First-principles data

monoclinic CdReO4I in C2/m, No. 12 by r2SCAN -> average volume of cadmium atoms by Bader partitioning 16.8 Å³, average volume of rhenium atoms by Bader partitioning 12.4 Å³, average volume of oxygen atoms by Bader partitioning 18.0 Å³, average volume of iodine atoms by Bader partitioning 47.5 Å³
hexagonal CaY2Ag6 in P6/mmm, No. 191 by r2SCAN -> average volume of calcium atoms by Bader partitioning 14.5 Å³, average volume of yttrium atoms by Bader partitioning 17.1 Å³, average volume of silver atoms by Bader partitioning 25.5 Å³
α-V4As3 by r2SCAN -> average volume of vanadium atoms by Bader partitioning 11.1 Å³, average volume of arsenic atoms by Bader partitioning 21.1 Å³
monoclinic Sc3Hf2Co2 in C2/m, No. 12 by r2SCAN -> average volume of scandium atoms by Bader partitioning 12.8 Å³, average volume of hafnium atoms by Bader partitioning 23.8 Å³, average volume of cobalt atoms by Bader partitioning 24.3 Å³
PrFeSi2 in Cmcm by r2SCAN -> average volume of praseodymium atoms by Bader partitioning 19.8 Å³, average volume of iron atoms by Bader partitioning 13.8 Å³, average volume of silicon atoms by Bader partitioning 19.3 Å³
monoclinic Pd8CuBi2 in C2/m, No. 12 by r2SCAN -> average volume of palladium atoms by Bader partitioning 16.4 Å³, average volume of copper atoms by Bader partitioning 12.0 Å³, average volume of bismuth atoms by Bader partitioning 18.4 Å³
SnOF2 in Pca21 by r2SCAN+rVV10 -> average volume of tin atoms by Bader partitioning 9.7 Å³, average volume of oxygen atoms by Bader partitioning 12.2 Å³, average volume of fluorine atoms by Bader partitioning 14.1 Å³
monoclinic Ag7ZnAl4 in C2/m, No. 12 by r2SCAN -> average volume of silver atoms by Bader partitioning 19.1 Å³, average volume of zinc atoms by Bader partitioning 13.6 Å³, average volume of aluminum atoms by Bader partitioning 11.7 Å³
orthorhombic indium tantalate (InTaO4) in Pnc2, No. 30 by r2SCAN -> average volume of indium atoms by Bader partitioning 11.6 Å³, average volume of tantalum atoms by Bader partitioning 9.2 Å³, average volume of oxygen atoms by Bader partitioning 13.0 Å³
Ba6Au3IBr2 in C2/m by r2SCAN+rVV10 -> average volume of barium atoms by Bader partitioning 31.2 Å³, average volume of gold atoms by Bader partitioning 45.5 Å³, average volume of iodine atoms by Bader partitioning 52.3 Å³, average volume of bromine atoms by Bader partitioning 44.6 Å³
orthorhombic La2In2Ge in Cmcm, No. 63 by r2SCAN -> average volume of lanthanum atoms by Bader partitioning 26.3 Å³, average volume of indium atoms by Bader partitioning 29.4 Å³, average volume of germanium atoms by Bader partitioning 32.2 Å³
In2GaF5 in I4mm by r2SCAN+rVV10 -> average volume of indium atoms by Bader partitioning 29.6 Å³, average volume of gallium atoms by Bader partitioning 7.8 Å³, average volume of fluorine atoms by Bader partitioning 15.7 Å³
Ba2AuGa4Al3 in P-4m2 by r2SCAN -> average volume of barium atoms by Bader partitioning 26.0 Å³, average volume of gold atoms by Bader partitioning 27.1 Å³, average volume of gallium atoms by Bader partitioning 24.9 Å³, average volume of aluminum atoms by Bader partitioning 16.0 Å³
LaIrGaN in P4/nmm by r2SCAN -> average volume of lanthanum atoms by Bader partitioning 20.6 Å³, average volume of iridium atoms by Bader partitioning 21.2 Å³, average volume of gallium atoms by Bader partitioning 11.7 Å³, average volume of nitrogen atoms by Bader partitioning 16.4 Å³
orthorhombic CaPdGa2 in Cmcm, No. 63 by r2SCAN -> average volume of calcium atoms by Bader partitioning 13.5 Å³, average volume of palladium atoms by Bader partitioning 22.7 Å³, average volume of gallium atoms by Bader partitioning 19.8 Å³
monoclinic C12H10Br2CdN4S2 in C2/c, No. 15 by r2SCAN+rVV10 -> average volume of cadmium atoms by Bader partitioning 17.1 Å³, average volume of carbon atoms by Bader partitioning 10.3 Å³, average volume of nitrogen atoms by Bader partitioning 16.9 Å³, average volume of hydrogen atoms by Bader partitioning 4.6 Å³, average volume of sulfur atoms by Bader partitioning 26.9 Å³, average volume of bromine atoms by Bader partitioning 35.4 Å³
monoclinic Pr2MgPdO6 in P2_1/c, No. 14 by r2SCAN -> average volume of praseodymium atoms by Bader partitioning 16.5 Å³, average volume of magnesium atoms by Bader partitioning 4.4 Å³, average volume of palladium atoms by Bader partitioning 10.4 Å³, average volume of oxygen atoms by Bader partitioning 12.4 Å³
orthorhombic Sr2PtAu3 in Pmm2, No. 25 by r2SCAN -> average volume of strontium atoms by Bader partitioning 18.6 Å³, average volume of platinum atoms by Bader partitioning 28.0 Å³, average volume of gold atoms by Bader partitioning 28.4 Å³
tetragonal Sm2InGe2 in P4/mbm, No. 127 by r2SCAN -> average volume of samarium atoms by Bader partitioning 20.2 Å³, average volume of indium atoms by Bader partitioning 27.9 Å³, average volume of germanium atoms by Bader partitioning 25.5 Å³
hexagonal ScCo4B in P6/mmm, No. 191 by r2SCAN -> average volume of scandium atoms by Bader partitioning 10.6 Å³, average volume of cobalt atoms by Bader partitioning 12.7 Å³, average volume of boron atoms by Bader partitioning 8.2 Å³
orthorhombic PtCu3Au2 in Cmmm, No. 65 by r2SCAN -> average volume of platinum atoms by Bader partitioning 17.5 Å³, average volume of copper atoms by Bader partitioning 10.6 Å³, average volume of gold atoms by Bader partitioning 17.7 Å³
triclinic C18H4CuF10N2O4 in P-1, No. 2 by r2SCAN+rVV10 -> average volume of copper atoms by Bader partitioning 10.5 Å³, average volume of carbon atoms by Bader partitioning 8.4 Å³, average volume of oxygen atoms by Bader partitioning 15.1 Å³, average volume of nitrogen atoms by Bader partitioning 12.3 Å³, average volume of hydrogen atoms by Bader partitioning 4.9 Å³, average volume of fluorine atoms by Bader partitioning 15.7 Å³
rhombohedral Ni5Cr(PO4)6 in R3, No. 146 by r2SCAN+U -> average volume of nickel atoms by Bader partitioning 8.8 Å³, average volume of chromium atoms by Bader partitioning 6.6 Å³, average volume of phosphorus atoms by Bader partitioning 2.8 Å³, average volume of oxygen atoms by Bader partitioning 14.5 Å³
tetragonal Mg2Pd3 in P4/mmm, No. 123 by r2SCAN -> average volume of magnesium atoms by Bader partitioning 5.5 Å³, average volume of palladium atoms by Bader partitioning 22.2 Å³
L21 Ni2MnIn by r2SCAN -> average volume of nickel atoms by Bader partitioning 13.6 Å³, average volume of manganese atoms by Bader partitioning 11.7 Å³, average volume of indium atoms by Bader partitioning 15.7 Å³
hexagonal BaY2Ga6 in P6/mmm, No. 191 by r2SCAN -> average volume of barium atoms by Bader partitioning 25.1 Å³, average volume of yttrium atoms by Bader partitioning 18.6 Å³, average volume of gallium atoms by Bader partitioning 24.6 Å³
Rb3IrF8 in P63mc by r2SCAN -> average volume of rubidium atoms by Bader partitioning 25.2 Å³, average volume of iridium atoms by Bader partitioning 10.9 Å³, average volume of fluorine atoms by Bader partitioning 15.0 Å³
LaTi2Zn9 in R-3m by r2SCAN -> average volume of lanthanum atoms by Bader partitioning 21.4 Å³, average volume of titanium atoms by Bader partitioning 13.6 Å³, average volume of zinc atoms by Bader partitioning 16.2 Å³
tetragonal YHfAl in P4/nmm, No. 129 by r2SCAN -> average volume of yttrium atoms by Bader partitioning 18.8 Å³, average volume of hafnium atoms by Bader partitioning 21.8 Å³, average volume of aluminum atoms by Bader partitioning 33.1 Å³
trigonal CsBaBiI6 in P312, No. 149 by r2SCAN+rVV10 -> average volume of cesium atoms by Bader partitioning 41.6 Å³, average volume of barium atoms by Bader partitioning 30.0 Å³, average volume of bismuth atoms by Bader partitioning 24.6 Å³, average volume of iodine atoms by Bader partitioning 57.5 Å³
tetragonal Ca3Ga2O6 in I4/mmm, No. 139 by r2SCAN -> average volume of calcium atoms by Bader partitioning 11.8 Å³, average volume of gallium atoms by Bader partitioning 7.8 Å³, average volume of oxygen atoms by Bader partitioning 13.9 Å³
tetragonal Pd12PtCu3 in P4/mmm, No. 123 by r2SCAN -> average volume of palladium atoms by Bader partitioning 15.0 Å³, average volume of platinum atoms by Bader partitioning 16.7 Å³, average volume of copper atoms by Bader partitioning 11.2 Å³